Computed values

Sr5MgSeS5 (Cm, monoclinic) was studied in r2SCAN, where its volume of the unit cell equals 635.3 Å³ and its number of atoms in the cell equals 24.
Within r2SCAN, RbSc(SeO3)(SeO4) (R-3m) is found to have a volume of the unit cell (hexagonal axes) of 1102 Å³ and a number of formula units Z of 6.
Within vdW-DF3-opt2, AgHg2AuO4 (P-1, triclinic) is found to have a volume of the unit cell of 121.9 Å³ and a number of atoms in the cell of 8.
Within PBEsol, Ta3MnFe2 (P4/mmm, tetragonal) is found to have a volume of the unit cell (Z = 1) of 83.69 Å³.